First-principles data

DD-RSH-CAM run on ZnInPS in R3m, zinc vacancy (VZn) finished: (-/2-) thermodynamic transition level above the valence band edge = 0.78 eV, (-/2-) thermodynamic transition level below the conduction band edge = 1.17 eV
r2SCAN meta-GGA run on Ca3Pd6Ga2 in Im-3m finished: magnitude of e²qQ/h at the Pd site = 158 MHz, highest ν_NQR(Pd) = 45.9 MHz, electric field gradient Vzz at Ga = 10.7 ×10²¹ V/m², η of the EFG at Ga = 0.00, magnitude of e²qQ/h at the Ga site = 44.1 MHz, highest ν_NQR(Ga) = 22.0 MHz
r2SCAN meta-GGA run on Zr₃Ti₂ in C2/c finished: volume-normalized absorption cross section of a small nanosphere in water (400–700 nm) = 12 μm²/μm³, volume-normalized absorption cross section of a small nanosphere in water (700–1350 nm) = 3.7 μm²/μm³
r2SCAN+D3(BJ) run on 2H-TaS2 in P63/mmc, +1.5% uniaxial strain along [11-20] finished: lattice parameter c = 12.09 angstrom, ρ_calc = 6.988 g cm⁻³, mean distance to the closest neighbouring atom = 2.460 angstrom, smallest first-neighbour distance of sulfur = 2.460 angstrom, first-shell S bond distance (max.) = 2.475 angstrom, mean transverse normal strain = -0.333 %; vs experimental value: unstrained TaS2 (2H(a), P63/mmc): a = 3.315, c = 12.1 Å; unstrained TaS2 (hexagonal, P63/mmc): density = 6.86 g/cm³
r2SCAN meta-GGA run on MnRuPdGa in F-43m finished: reflectivity at 450 nm = 49 %, reflectivity at 550 nm = 51 %, reflectivity at 633 nm = 48 %, reflectivity at 650 nm = 47 %
r2SCAN meta-GGA run on Th2Pd2In in P4/mbm finished: vib. free energy (50 K) = 16 meV atom⁻¹, vib. free energy (100 K) = 8 meV atom⁻¹, vib. free energy (200 K) = -24 meV atom⁻¹, vib. free energy (298 K) = -67 meV atom⁻¹, vib. free energy (600 K) = -244 meV atom⁻¹, vib. free energy (1000 K) = -539 meV atom⁻¹
r2SCAN meta-GGA run on La₂Fe₁₇C₂ in C2/m finished: La 5d partial density of states at the Fermi level per eV per La atom = 0.48, La 4f partial density of states at the Fermi level per eV per La atom = 0.079, Fe 3d partial density of states at the Fermi level per eV per Fe atom = 0.43, C 2p partial density of states at the Fermi level per eV per C atom = 0.42
r2SCAN meta-GGA run on La2Ta3Nb3O18 in P-6 finished: cell volume per atom = 17.5 Å³ per atom
r2SCAN meta-GGA run on Na₂BaSi₂O₆ in P2₁ finished: C44 = 44.4 GPa, C55 = 18.9 GPa, C66 = 32.3 GPa, C15 = -1.1 GPa, C25 = -9.0 GPa, C35 = -0.9 GPa
r2SCAN meta-GGA run on Tb₃DyN₄ in Pm-3m (remark: 4f levels left out) finished: distance to the convex hull = 1 meV atom⁻¹, ρ_calc = 9.72 g cm⁻³
r2SCAN meta-GGA run on AgMg2PuO6 in R3 finished: cell volume per atom = 12.2 Å³ per atom
r2SCAN with spin–orbit coupling run on TiFeCoNi in Pmmm finished: Fe orbital moment for magnetization along the a axis = 0.048 Bohr magnetons, Co orbital moment for magnetization along the a axis = 0.045 Bohr magnetons, Ni orbital moment for magnetization along the a axis = 0.004 Bohr magnetons, orbital magnetic moment of titanium with spins along the b axis = -0.005 Bohr magnetons
r2SCAN+rVV10 run on Ir₂VO₇ in C2/c finished: maximum local magnetic moment = 0.84 Bohr magnetons, magnetic polarization J = 0.12 T, magnitude of the spin polarization at the Fermi level = 18 %, energy change from FM to the most stable non-FM ordering = 14 meV per magnetic atom
r2SCAN with spin–orbit coupling run on Li₃AlMo₂O₆(AsO₄)₂ in P-1, p-type conduction finished: maximum PF/τ at 300 K = 9.8 ×10¹⁰ W/(m K² s), maximum PF/τ at 900 K = 20 ×10¹⁰ W/(m K² s)
r2SCAN meta-GGA run on Hf₂MoRu₅B₂ in P4/mbm finished: Im ε_inter at ħω = 3 eV = 28, Im ε_inter at ħω = 5 eV = 13
r2SCAN meta-GGA run on Mo₂CGe in R3m finished: calculated E_gap = 0.00 eV
HSE06 hybrid DFT run on Ca₂Si₃GeO₁₀ in P-1 finished: calculated E_gap = 6.24 eV
r2SCAN+rVV10 run on Sr₃CaTe₄ in Cmmm finished: modulus of rigidity (G) = 24.1 GPa, modulus of elasticity = 59.6 GPa, Poisson's coefficient ν = 0.24, ρ_calc = 4.72 g cm⁻³, incompressibility K = 37.8 GPa, universal anisotropy index A^U = 0.89
DFT (PBEsol) run on Ag2Au3Zn3 in P4mm, (103) surface finished: surface energy γ = 1.04 J m⁻²
MACE-MPA-0 (machine-learned potential) run on Ga₃AlP₃Sb in Amm2 finished: lowest zone-centre optic mode frequency (negative when imaginary) = 60.08 cm-1
vdW-DF3-opt1 run on Cd₅S₃Se₂ in Immm finished: density of electronic states g(E) within roughly 0.2 eV on either side of the Fermi level = 0.219 states/eV per atom
r2SCAN meta-GGA run on CaMgSc4O8 in R3m finished: NN Sc–O separation = 2.00 angstrom, NN Mg–O separation = 2.02 angstrom, NN Ca–O separation = 2.26 angstrom
r2SCAN+U run on Bi2MnTiO6 in R3 finished: pressure coefficient of the band gap dE_g/dP = -43.1 meV/GPa, calculated dE_g/d ln V = 3.75 eV, calculated volume deformation potential of the minimum direct band gap = 4.46 eV, slope of ln(magnetic moment) vs. ln(volume) = 0.06, incompressibility K = 86.9 GPa
r2SCAN meta-GGA run on Na3LuF6 in R3 finished: modulus of rigidity (G) = 21 GPa, modulus of elasticity = 54 GPa